Q: What does MS-PBEl give for rhombohedral MoLi6O6 (space group R-3, #148)?
A: The conventional cell volume (hexagonal axes) is 377.1 Å³, the number of atoms in the cell is 39 and the volume per atom is 9.668 Å³.

Q: What does r2SCAN+rVV10 give for tetragonal ScCu2Bi2O4S2 (space group I4/mmm, #139)?
A: The conventional cell volume (Z = 2) is 330.0 Å³.

Task: estimate the N12 result for tetragonal GaLa2Te (space group P4/mmm, #123).
Answer: conventional cell volume 125.7 Å³ and number of atoms in the cell 4

Task: estimate the PBEsol+D3(BJ) result for CNH6F (space group R3m).
Answer: conventional cell volume (hexagonal axes, 27 atoms) 216.4 Å³ and volume per atom 8.014 Å³

Task: estimate the r2SCAN result for tetragonal CuBa4LiC2O10 (space group I-42m, #121).
Answer: conventional cell volume (36 atoms) 506.3 Å³

Q: What does PBEsol give for cubic NbAcBa2O6 (space group Fm-3m, #225)?
A: The conventional cell volume (Z = 4) is 674.4 Å³.

Q: What does PBEsol give for orthorhombic Ni3Co3Cr2 (space group Fmmm, #69) (remark: doubtful)?
A: The conventional cell volume is 335.6 Å³ and the number of atoms in the cell is 32.

Q: What does PET-OMAD-S+D3(BJ) (machine-learned potential) give for BiTeCl (space group P63mc)?
A: The conventional cell volume (Z = 2) is 180.9 Å³ and the volume per atom is 30.15 Å³.